First-principles data

1. Rb2TlScBr6 (rubidium thallium scandium bromide) (space group R-3, rhombohedral): r2SCAN+rVV10 hull distance 34 meV atom⁻¹, cohesive energy 3.49 eV per atom, volumetric mass density 4.19 g/cm^3, formation energy E_f calculated with spin–orbit coupling (SOC) -1.757 eV per atom
2. Cs2SnSb (cesium tin antimonide) (space group Pmc2_1, orthorhombic): r2SCAN+rVV10 hull distance 0.0 meV atom⁻¹, cohesive energy 2.53 eV per atom, volumetric mass density 4.96 g/cm^3, formation energy E_f calculated with spin–orbit coupling (SOC) -0.574 eV per atom